Calculated properties

formula & space group & functional & shortest Zn–Br bond length [Å] & shortest Ga–Br bond length [Å] & shortest K–Br bond length [Å] \\
\hline
GaZnKBr$_{4}$ & #11 & r²SCAN+rVV10 & 2.38 & 3.06 & 3.22 \\